DFT results

* rhombohedral Cr2Ir2C (space group R-3m): r²SCAN density ρ 14.58 g/cc, decomposition energy (negative if stable) 123 meV/atom, cohesive energy 5.84 eV/atom, density of states at the Fermi level 0.58 per eV per atom
* orthorhombic La2Cu2Hg (space group Cmmm): r²SCAN density ρ 8.39 g/cc, decomposition energy (negative if stable) 9 meV/atom, cohesive energy 3.56 eV/atom, density of states at the Fermi level 0.80 per eV per atom
* hexagonal Re3MnC (space group P6_3mc): r²SCAN density ρ 16.28 g/cc, decomposition energy (negative if stable) 120 meV/atom, cohesive energy 6.63 eV/atom, density of states at the Fermi level 0.59 per eV per atom
* orthorhombic CuGaGeP3 (space group Pnnm): r2SCAN+rVV10 density ρ 4.35 g/cc, decomposition energy (negative if stable) 64 meV/atom, cohesive energy 3.85 eV/atom, density of states at the Fermi level 0.10 per eV per atom
* monoclinic Sb8Te3S9 (space group Pm): r2SCAN+D3(BJ) density ρ 5.080 g/cc, mean distance to the closest neighbouring atom 2.560 Å, a-axis lattice constant 11.30 Å, unit-cell parameter b 3.938 Å, c-axis length 12.09 Å, lattice angle β of the conventional cell 90.64 °
* trigonal W2Ge (space group P-31m): r²SCAN density ρ 13.09 g/cc, mean distance to the closest neighbouring atom 2.449 Å, a-axis lattice constant 5.720 Å, average Ge-site bond length (6 nearest neighbors) 2.564 Å
* cubic La12Co6Sb (space group Im-3): r²SCAN density ρ 6.70 g/cc
* melt-quenched amorphous 55Ta2O5·7.8GeO2·37.2TeO2: r2SCAN+rVV10 (remark: a learned potential made the glass) density ρ 6.855 g/cc, modulus of elasticity 79.087 GPa, mean coordination of the cations 5.309, average bond length 1.954 Å, formation energy per atom (E_form) -2.536 eV/atom
* KH (space group R3m): r²SCAN density ρ 1.480 g/cc, mean distance to the closest neighbouring atom 2.814 Å, a-axis lattice constant 3.902 Å, c-axis length 20.48 Å, average K-site bond length (6 nearest neighbors) 2.826 Å [expt.: KH (B1, Fm-3m): density 1.47 g/cm³]
* melt-quenched amorphous Si0.94Y0.06O0.826N0.763: r2SCAN+rVV10 (remark: a learned potential made the glass) density ρ 2.90 g/cc
* MgFe17Zn8 (space group P4/m): r²SCAN density ρ 7.57 g/cc, decomposition energy (negative if stable) 41 meV/atom, cohesive energy 3.56 eV/atom, density of states at the Fermi level 0.51 per eV per atom
* orthorhombic AlV2O5 (space group Cmcm): r2SCAN+rVV10 density ρ 4.14 g/cc, cohesive energy 6.34 eV/atom
* monoclinic PuV3O9 (space group C2/c): r2SCAN+U density ρ 3.59 g/cc
* orthorhombic Zr6O2N (space group Pnnm): r²SCAN density ρ 6.84 g/cc, decomposition energy (negative if stable) 20 meV/atom, cohesive energy 6.72 eV/atom, density of states at the Fermi level 0.50 per eV per atom
* triclinic Sc4Ti3O12 (space group P-1): r²SCAN density ρ 4.20 g/cc, cohesive energy 6.98 eV/atom
* monoclinic Ba2CaRh (space group C2/m): r2SCAN+rVV10 density ρ 4.13 g/cc, decomposition energy (negative if stable) 49 meV/atom, cohesive energy 3.30 eV/atom, density of states at the Fermi level 0.78 per eV per atom